Calculations on Y2ScHf3Ir6 (Immm, orthorhombic) with r²SCAN yield a unit-cell volume of 432.5 Å³, a number of atoms in the cell of 24 and a volume per atom of 18.02 Å³.

With r²SCAN, we obtain for Y4AlSeS2 (P2/m, monoclinic) a unit-cell volume of 187.2 Å³, a number of formula units Z of 1 and a volume per atom of 23.40 Å³.

With GGA-PBEsol, we obtain for NbMoCo (Ima2, orthorhombic) a unit-cell volume of 172.0 Å³ and a number of formula units Z of 4.

With PET-OMat-S (machine-learned potential), we obtain for LaCuNb2O7Br (P4/mmm, tetragonal) a unit-cell volume (12 atoms) of 183.8 Å³.

Calculations on Pb3Nb2O8 (R-3m, rhombohedral) with r²SCAN yield a unit-cell volume (hexagonal axes) of 631.5 Å³ and a number of atoms in the cell of 39.

With r²SCAN, we obtain for Ni2HfSb (P63/mmc, hexagonal) a unit-cell volume (8 atoms) of 124.2 Å³.

With r²SCAN, we obtain for Ni(OH)3·H2O (Pc, monoclinic) a unit-cell volume of 130.4 Å³ and a number of atoms in the cell of 20.

Calculations on LiCo2TeO6 (R3, rhombohedral) with r2SCAN+U yield a unit-cell volume (hexagonal axes) of 303.0 Å³ and a number of atoms in the cell of 30.

Calculations on hexagonal WO3 (P6/mmm, hexagonal) with GGA-PBEsol yield a unit-cell volume (12 atoms) of 180.7 Å³ and a volume per atom of 15.06 Å³.

With MACE-MPA-0 (machine-learned potential), we obtain for ordered In0.5Ga1.5O3 (Cm, monoclinic) a unit-cell volume of 235.8 Å³, a number of atoms in the cell of 20 and a volume per atom of 11.79 Å³.

With r2SCAN+rVV10, we obtain for Bi4CdTe7 (P-3m1, trigonal) a unit-cell volume of 405.0 Å³ and a number of atoms in the cell of 12.

With r2SCAN+rVV10, we obtain for MgZnNiPtS4 (Pm, monoclinic) a unit-cell volume of 1419 Å³ and a number of atoms in the cell of 80.